Computed values

DFT-r2SCAN run on BaYPt10 in Pmmm, No. 47 finished: resistivity–mean free path product along the worst axis = 16.2 ×10⁻¹⁶ Ω m²
DFT-r2SCAN run on Sr3Rh2Ga in Pnma, No. 62 finished: resistivity–mean free path product along the worst axis = 49.4 ×10⁻¹⁶ Ω m²
DFT-r2SCAN run on Cr4ZnGaC2 in P-6m2, No. 187 finished: resistivity–mean free path product along the worst axis = 121 ×10⁻¹⁶ Ω m², transport spin polarisation = -9 %
DFT-r2SCAN run on BaRhZn2In in P4/mmm, No. 123 finished: resistivity–mean free path product along the worst axis = 35.1 ×10⁻¹⁶ Ω m²